Compound	Symmetry	System	Theory	Remark	Result	experiment
K2BeGeTe4	I-4	+1% biaxial strain in the (001) plane	rSCAN	-	mean atomic volume 34.0 Å3/atom	-
Al$_{2}$GaAg$_{2}$	#164	-	DFT-r2SCAN	-	4d-projected electron count per Ag site in the occupied bands 9.8; DOS-weighted average of E − E$_{F}$ over occupied Ag 4d states -5.68 eV; 4s-projected electron count per Ga site in the occupied bands 1.3; DOS-weighted average of E − E$_{F}$ over occupied Ga 4s states -5.90 eV; 4p-projected electron count per Ga site in the occupied bands 2.2; DOS-weighted average of E − E$_{F}$ over occupied Ga 4p states -4.00 eV	-
BiOsBa$_{2}$O$_{6}$	#148	-	DFT-HSE06	not the ground state	cell parameter a 6.024 Å; cell length c 14.57 Å; crystallographic density D$_{x}$ 8.374 g/cm3; mean NN distance 2.157 Å; shortest Bi–X distance (X in the first shell) 2.310 Å; first-shell Bi bond distance (max.) 2.310 Å	-
Ir$_{4}$CaGe$_{6}$	#121	-	DFT-r2SCAN	-	5d-projected electron count per Ir site in the occupied bands 8.1; DOS-weighted average of E − E$_{F}$ over occupied Ir 5d states -3.74 eV; 4s-projected electron count per Ge site in the occupied bands 1.5; DOS-weighted average of E − E$_{F}$ over occupied Ge 4s states -9.35 eV; 4p-projected electron count per Ge site in the occupied bands 2.7; DOS-weighted average of E − E$_{F}$ over occupied Ge 4p states -4.12 eV	-
CuMgCoO4	Imma	at 600 K	r²SCAN+U	-	lattice contribution to the thermal conductivity 17 W m-1 K-1; monoisotopic lattice thermal conductivity 17 W m-1 K-1; lattice thermal conductivity at a grain size of 100 nm 9.9 W m-1 K-1; lattice thermal diffusivity 4.4 mm²/s; isochoric volumetric heat capacity 3.86 MJ/(m³ K); heat-capacity-weighted anharmonic linewidth-to-frequency ratio in percent 1.4	-
Al$_{2}$Cr$_{3}$V	#99	-	DFT-r2SCAN	-	V-3d N(E$_{F}$) per eV per V atom 0.99; Cr-3d N(E$_{F}$) per eV per Cr atom 0.45; Al-3p N(E$_{F}$) per eV per Al atom 0.12	-
Ti$_{6}$BSb$_{2}$	#189	-	DFT-PBEsol	-	single-crystal elastic constant C33 203.6 GPa; single-crystal elastic constant C44 93.64 GPa; Hill-averaged Poisson ratio 0.249; polycrystalline longitudinal elastic wave velocity v$_{l}$ 6.312 km/s; aggregate shear-wave velocity V$_{S}$ 3.647 km/s; Debye temperature from elastic constants 476.2 K	-
Cs2RbScF6	Fm-3m	-	DFT-r2SCAN	-	mean atomic volume 20.6 Å3/atom	-
NpBaNaBr$_{6}$	#163	-	r²SCAN+U	-	NN Np–Br separation 2.91 Å; NN Na–Br separation 2.96 Å; NN Ba–Br separation 3.24 Å	-
GdBaO$_{3}$	#167	-	DFT-r2SCAN	-	width of the hyperbolic region 0.00 eV; mean imaginary part of the interband dielectric function from 800 to 2500 nm 9.3	-
WFeRa$_{2}$O$_{6}$	#139	-	r²SCAN+U	-	formation energy from the elements -2.59 eV/atom	-
Pd$_{2}$InAu	#25	-	DFT-PBEsol	-	Hill-averaged Poisson ratio 0.391; polycrystalline longitudinal elastic wave velocity v$_{l}$ 3.926 km/s; aggregate shear-wave velocity V$_{S}$ 1.664 km/s; Debye temperature from elastic constants 220.2 K	-
PdCoGe$_{4}$	#166	-	DFT-r2SCAN	-	absolute value of the nuclear quadrupole coupling constant of palladium 9.23 MHz; highest ν$_{NQR}$(Pd) 2.77 MHz	-
Co$_{2}$ZrB$_{2}$	#11	-	DFT-r2SCAN	-	V$_{zz}$ at the Zr nucleus 3.53 ×10²¹ V/m²; quadrupole asymmetry parameter for zirconium 0.80; absolute value of the nuclear quadrupole coupling constant of zirconium 15.0 MHz; highest ν$_{NQR}$(Zr) 4.11 MHz	-
cubic barium fluoride	-	+1.6% biaxial strain in the (110) plane	DFT-r2SCAN	-	lowest optical-branch frequency at the BZ center (negative for an imaginary mode) 170.9 cm-1; Tr(κ$_{L}$)/3 at 300 K 6.014 W m-1 K-1; average lattice thermal conductivity of the isotopically pure crystal at 300 K 6.027 W m-1 K-1	unstrained BaF2 (cubic, Fm-3m): thermal conductivity 11.7 W/(m K) (286 K)
SnPb$_{7}$Te$_{8}$	#225	-	r²SCAN with spin–orbit coupling	The undoped crystal's own electrons and holes change the coefficient by 10 μV/K or more up to 10¹⁹ per cm³ at 300 K, up to 10¹⁹ at 600 K and up to 10²⁰ at 900 K, and the second set's often at heavier doping and lower temperature too. Those values, of which some even have their sign reversed, hang on the overlap, and on giving electrons and holes the same relaxation time. r2SCAN can close a real gap. HSE06 gives these bands no gap	300 K intrinsic carrier concentration 1.6e+18 cm^-3; 600 K intrinsic carrier concentration 6e+18 cm^-3; 900 K intrinsic carrier concentration 1.9e+19 cm^-3	-
Au$_{2}$AgCu$_{2}$Pd$_{2}$	#12	-	DFT-r2SCAN	metallic, and in good metals electrons carry most of the heat	Pugh's ductility index (B/G) 4.25; longitudinal speed of sound 3.92 km/s; transverse acoustic velocity 1.66 km/s; mean sound velocity v$_{m}$ 1.88 km/s; Debye temp. 226 K; lower limit of lattice thermal conductivity 0.66 W m-1 K-1	-
MgP$_{2}$	#98	-	DFT-HSE06	-	crystallographic density D$_{x}$ 2.232 g/cm3; mean NN distance 2.331 Å; cell parameter a 7.666 Å; cell length c 4.368 Å; mean nearest-neighbour (NN) distance of phosphorus for a coordination number of 4 2.394 Å	-
ordered In$_{0.5}$Al$_{0.5}$N	#33	-	DFT-HSE06	-	BTE-calculated κ$_{latt}$ in the direction of easiest heat flow at 300 K (DFT-HSE06) 56.27 W m-1 K-1	-
weberite-type TaY$_{3}$O$_{7}$	#20	tantalum antisite on the yttrium site, site 8c at 0.23 0.27 0.26	r²SCAN with HSE06 band edges	further charges may be stable	full width at half maximum of the emission band at 300 K for hole capture at charge 0 0.65 eV	-
Ga$_{2}$Li$_{2}$S$_{3}$Se	#5	-	PET-OMAD-S (machine-learned potential)	-	lowest optical-branch frequency at the BZ center (negative for an imaginary mode) 90.47 cm-1	-
C$_{6}$H$_{16}$AuBF$_{4}$N$_{4}$	#15	-	DFT-HSE06	-	computed minimum direct band gap 2.87 eV; computed SOC-corrected band gap 2.73 eV; computed smallest same-k valence-to-conduction gap with SOC 2.73 eV	-
Al$_{2}$LiNaTe$_{4}$	#121	-	r²SCAN+rVV10	-	formation energy from the elements -0.76 eV/atom	-
Cs2AgNbSe4	Fddd	Ti substituting for Nb, 1 in 4	revM06	doubtful	total magnetic moment per cell 1 μB	-
Cu$_{4}$RhTa	#216	-	DFT-HSE06	-	computed bandgap energy 0.00 eV	-
orthorhombic Ag$_{3}$Sn(100) on cubic Na$_{2}$S(111)	-	-	r²SCAN+rVV10	this method failed a lab check: work of separation	interfacial work of separation 0.424 J/m²	-
a-Ta-Zr-Al-O (cation ratio Ta:Zr:Al = 68:18:14)	-	-	r²SCAN+rVV10	a learned potential made the glass; this method failed its lab check; its conductivities tend to be low	k$_{AF}$ (T = 100 K) 0.376 W m-1 K-1; k$_{AF}$ (T = 150 K) 0.511 W m-1 K-1; k$_{AF}$ (T = 200 K) 0.610 W m-1 K-1; k$_{AF}$ (T = 250 K) 0.684 W m-1 K-1; k$_{AF}$ (T = 400 K) 0.812 W m-1 K-1; k$_{AF}$ (T = 500 K) 0.855 W m-1 K-1	-
InPt$_{2}$RhBa$_{8}$	#10	-	DFT-r2SCAN	-	reflectivity (450 nm) 33 %; reflectivity (550 nm) 51 %; reflectivity (633 nm) 54 %; reflectivity (650 nm) 54 %	-
Mo$_{2}$Sn$_{2}$S$_{5}$Se$_{3}$	#8	-	r²SCAN+D3(BJ)	-	m$_{e}$* 1.45 m₀	-
Al$_{2}$Au$_{2}$MgY	#164	-	DFT-r2SCAN	-	wavelength of the reflectance dip 550 nm; reflectance at the dip minimum 40 %	-
CuNi$_{3}$Sr$_{2}$Si$_{2}$	#156	-	DFT-r2SCAN	-	computed bandgap energy 0.00 eV	-
VRaF$_{6}$	#166	-	LAK	-	net magnetic moment μ 0.12 μB per atom	-